First-principles data

Compound; Space group; Functional; Result
ScGa2Al2N5; R3m; PET-OMat-S (machine-learned potential); "cell volume (hexagonal axes) 356.4 Å³; number of formula units Z 3"
V12RhGe3; Pmmm; DFT-r2SCAN; unit cell volume (16 atoms) 212.5 Å³
Ti2Ga2C; R-3m; DFT-r2SCAN; "volume of the conventional unit cell (hexagonal axes) 222.3 Å³; number of formula units Z 3"
Sn2SiTe2SeS; Cm; DFT-HSE06; "unit cell volume 501.2 Å³; number of atoms in the cell 14; volume per atom 35.80 Å³"
Ti6BSi2; P-62m; r²SCAN+rVV10; "cell volume V 130.5 Å³; number of formula units Z 1"
Al2BN2Sb; P3m1; r²SCAN+rVV10; "volume of the unit cell 159.7 Å³; number of formula units Z 2"
SrAuSb; P-6m2; DFT-PBEsol; unit cell volume (Z = 1) 83.37 Å³
InP3N4; Cm; DFT-PBEsol; volume of the conventional unit cell (Z = 2) 214.7 Å³